DFT results

r²SCAN predicts that KNa4CuO2S (P4/mmm) has a mean atoms-in-molecules (AIM) basin volume for K of 18.1 Å³, a mean atoms-in-molecules (AIM) basin volume for Na of 10.5 Å³, a mean atoms-in-molecules (AIM) basin volume for Cu of 32.8 Å³, a mean atoms-in-molecules (AIM) basin volume for O of 19.5 Å³ and a mean atoms-in-molecules (AIM) basin volume for S of 43.6 Å³.